Calculations on rhombohedral CsBSe2 (R-3c, no. 167) with HSE06 hybrid DFT yield a calculated band gap of 3.39 eV.

With WC, we obtain for Li2HgGeS2Se2 (Fmm2) (-2% biaxial strain in the (001) plane) (remark: doubtful) an orientationally averaged effective hole mass (harmonic average) of 0.942 m_e.

With r2SCAN meta-GGA, we obtain for the (105) surface of ThAgSn2 (I4/mmm) a surface energy σ of 0.98 J m-2.

Calculations on orthorhombic Ba3CaSn3 (Cmcm, no. 63) with r2SCAN meta-GGA yield a mean Bader atomic volume of barium of 33.1 Å3, a mean Bader atomic volume of calcium of 20.2 Å3 and a mean Bader atomic volume of tin of 52.3 Å3.

Calculations on a pair made of a H interstitial defect and an Al-on-Zn substitution (H_i–Al_Zn) in monoclinic InGaZnO4 (indium gallium zinc oxide) (P2/m, no. 10) (ordered alloy) with HSE06 hybrid DFT yield a μ_spin(q = +2) of 0 μB.

Calculations on rhombohedral NiMnCr2O6 (R3, no. 146) (temperature: 300, mass of: Mn, mass: 72.6) with Boltzmann equation in r2SCAN+U, with Mn's mass set to 72.6 (remark: without scattering by spins) yield a Tr(κ_ph)/3 at T = 300 K from the phonon Boltzmann equation at the r2SCAN+U level, with one atomic species assigned a different mass of 26.68 W m-1 K-1, a lattice thermal conductivity along the most conductive direction at 300 K from the Boltzmann transport equation (r2SCAN+U, atomic mass of one element changed) of 28.21 W m-1 K-1, a lowest directional κ_L at 300 K (r2SCAN+U, phonon BTE, one element's mass altered) of 25.92 W m-1 K-1, a lattice thermal conductivity anisotropy ratio κ_max/κ_min at 300 K (BTE, r2SCAN+U, one element's mass changed) of 1.09, an average κ_L without isotope scattering at 300 K (r2SCAN+U BTE, one element's mass changed) of 27.09 W m-1 K-1 and an a-axis lattice thermal conductivity at 300 K (BTE, r2SCAN+U, atomic mass of one element modified) of 25.92 W m-1 K-1.

With r2SCAN meta-GGA, we obtain for triclinic Zr13Co2 (P-1, no. 2) a stiffness matrix element C44 of 26.3 GPa, a stiffness matrix element C55 of 31.8 GPa, a stiffness matrix element C66 of 23.9 GPa, a stiffness matrix element C14 of -0.5 GPa, a stiffness matrix element C15 of -10.5 GPa and a stiffness matrix element C16 of -0.2 GPa.

Calculations on rhombohedral Sr3Lu4O9 (R3, no. 146) with r2SCAN meta-GGA yield an E_f of -3.48 eV/atom.

With r2SCAN meta-GGA, we obtain for tetragonal Na4Ag2O (P4/nmm, no. 129) a net magnetization of 0.00 Bohr magnetons per atom.

With PBEsol+D3(BJ), we obtain for wurtzite CdSe (P63mc) (-0.5% biaxial strain in the (10-10) plane) a calculated band gap of 0.56 eV. When unstrained CdSe (wurtzite, P63mc) is measured, the band gap is 1.73 eV.

Calculations on monoclinic CsLuCuSe3 (P21/m, no. 11) with HSE06 hybrid DFT yield a calculated band gap of 0.00 eV.

Calculations on monoclinic Ba2Pd(PO4)2 (C2/m, no. 12) with r2SCAN meta-GGA yield a maximum phonon frequency of 1161 cm⁻¹, an ω_LO,max at Γ of 1159 cm⁻¹, a mean vibrational frequency of 431 cm⁻¹, a Debye temperature from the mean lattice vibrational frequency of 827 K, a largest phonon band gap of 249 cm⁻¹ and a zero-point energy of 80.1 meV atom⁻¹.

Calculations on tetragonal LuNi2Ge2 (I4/mmm, no. 139) (constrained to the UNi2Ge2 lattice) with HSE06 hybrid DFT yield a calculated band gap of 0.00 eV.

With r2SCAN meta-GGA, we obtain for hexagonal AgAl4 (P-6m2, no. 187) a resistivity ρ at 300 K of 7.0 μΩ·cm.

With DFT (PBEsol), we obtain for trigonal In2GaN2As (P3m1, no. 156) (+1.5% [1-100]/[11-20] shear strain) a density of states N(E) averaged over approximately E_F ± 0.2 eV of 0.093 states/eV per atom, an energy difference ΔE with respect to the unstrained lattice of 0.652 meV atom⁻¹ and a τ_shear of 0.773 GPa.

Calculations on hexagonal Mg2PdGa3 (P63/mmc, no. 194) with r2SCAN meta-GGA yield a real part of the dielectric function at 633 nm of -18 and an imaginary part of the dielectric constant at a wavelength of 633 nm of 31.

Calculations on the amorphous-SiO2/mostly crystalline HfO2 interface with an oxide layer of P and W in a 50:50 ratio with r2SCAN with HSE06's opening (remark: a learned potential made the glass) yield a calculated E_g(slab) of 3.658 eV.

With r2SCAN meta-GGA, we obtain for tetragonal Hf2ZrTiN (P4/mmm, no. 123) a small-sphere absorption in water over the 400–700 nm range of 16 μm²/μm³ and a small-sphere absorption in water over the 700–1350 nm range of 5.6 μm²/μm³.

Calculations on orthorhombic Ni3(BO3)2 (trinickel diborate) (Pnnm, no. 58) (temp. 300 K) with r2SCAN+U yield a κ_L along a in a single 100 nm grain of 7.4 W m-1 K-1, a lattice thermal conductivity along the b axis within a single 100 nm grain of 7.2 W m-1 K-1 and a c-axis κ_ph within one 100 nm crystallite of 6.8 W m-1 K-1.

Calculations on hexagonal Sc3ZnAl3Si2 (P-62m, no. 189) with r2SCAN meta-GGA yield a lightness (L*) of 80, a color coordinate a* of -4, a b* coordinate in CIELAB colour space of 4 and a C* value in CIELAB color space of 6.

Calculations on cubic Y2Ni2O7 (Fd-3m, no. 227) with r2SCAN+U yield a V_zz at the Y nucleus of -13.4 ×10²¹ V/m², an Y-site field-gradient asymmetry parameter of 0.00, a V_zz at the Ni nucleus of 1.96 ×10²¹ V/m², a Ni-site field-gradient asymmetry parameter of 0.00, an unsigned quadrupole coupling constant (QCC) of Ni of 7.66 MHz and a highest Ni NQR frequency of 3.83 MHz.

With r2SCAN with HSE06 band edges, we obtain for the LaSi2–AlN(0001) interface (remark: this method failed its lab check) an n-type barrier height of 1.90 eV and a p-type barrier height of 3.71 eV.

With r2SCAN+U, we obtain for MnF4 (I41/a) a mean Mn on-site force constant of 616 N/m and a mean F on-site force constant of 176 N/m.

With r2SCAN meta-GGA, we obtain for orthorhombic Sc3GeC (Cmcm, no. 63) an E_f of -0.80 eV/atom.